DFT results

Calculations on Ca2MgGe2 in P4/mbm with DFT-r2SCAN yield a reflectance (λ = 450 nm) of 45 %, a reflectance (λ = 550 nm) of 38 %, a reflectance (λ = 633 nm) of 35 % and a reflectance (λ = 650 nm) of 38 %.

Calculations on CaLaAl in R-3m with DFT-r2SCAN yield a reflectance (λ = 450 nm) of 57 %, a reflectance (λ = 550 nm) of 62 %, a reflectance (λ = 633 nm) of 60 % and a reflectance (λ = 650 nm) of 60 %.

With DFT-r2SCAN, we obtain for trigonal Zr<sub>3</sub>As<sub>2</sub>P in P-3m1 a reflectance (λ = 450 nm) of 44 %, a reflectance (λ = 550 nm) of 40 %, a reflectance (λ = 633 nm) of 39 % and a reflectance (λ = 650 nm) of 39 %.

Calculations on tetragonal HgInF in P4/nmm with DFT-r2SCAN yield a reflectance (λ = 450 nm) of 54 %, a reflectance (λ = 550 nm) of 44 %, a reflectance (λ = 633 nm) of 44 % and a reflectance (λ = 650 nm) of 44 %.

Calculations on monoclinic TiWC in P2<sub>1</sub>/c with DFT-r2SCAN yield a reflectance (λ = 450 nm) of 51 %, a reflectance (λ = 550 nm) of 50 %, a reflectance (λ = 633 nm) of 51 % and a reflectance (λ = 650 nm) of 51 %.

With DFT-r2SCAN, we obtain for Mg8RhPd2 in Immm a reflectance (λ = 450 nm) of 58 %, a reflectance (λ = 550 nm) of 57 %, a reflectance (λ = 633 nm) of 67 % and a reflectance (λ = 650 nm) of 69 %.

Calculations on cubic WAl<sub>12</sub> in Im-3 with DFT-r2SCAN yield a reflectance (λ = 450 nm) of 71 %, a reflectance (λ = 550 nm) of 69 %, a reflectance (λ = 633 nm) of 70 % and a reflectance (λ = 650 nm) of 70 %.

With DFT-r2SCAN, we obtain for monoclinic Ca<sub>4</sub>Au<sub>5</sub>Zn<sub>2</sub> in P2/m a reflectance (λ = 450 nm) of 57 %, a reflectance (λ = 550 nm) of 57 %, a reflectance (λ = 633 nm) of 60 % and a reflectance (λ = 650 nm) of 61 %.

With r2SCAN+rVV10, we obtain for tetragonal ordered Ta<sub>1.5</sub>Nb<sub>0.5</sub>Se in P4mm a reflectance (λ = 450 nm) of 41 %, a reflectance (λ = 550 nm) of 47 %, a reflectance (λ = 633 nm) of 53 % and a reflectance (λ = 650 nm) of 55 %.

Calculations on Mg2AgZn in Pmmm with DFT-r2SCAN yield a reflectance (λ = 450 nm) of 87 %, a reflectance (λ = 550 nm) of 84 %, a reflectance (λ = 633 nm) of 86 % and a reflectance (λ = 650 nm) of 86 %.

With DFT-r2SCAN, we obtain for NbMn2 in Fd-3m a reflectance (λ = 450 nm) of 54 %, a reflectance (λ = 550 nm) of 57 %, a reflectance (λ = 633 nm) of 59 % and a reflectance (λ = 650 nm) of 60 %.

With DFT-r2SCAN, we obtain for cubic Zr<sub>7</sub>Bi in Fm-3m a reflectance (λ = 450 nm) of 55 %, a reflectance (λ = 550 nm) of 53 %, a reflectance (λ = 633 nm) of 55 % and a reflectance (λ = 650 nm) of 55 %.